CoTiCa2O6 [P4/mmm] / PET-OMat-S (machine-learned potential) / lowest optical phonon at the zone centre (negative if imaginary): -180.8 cm⁻¹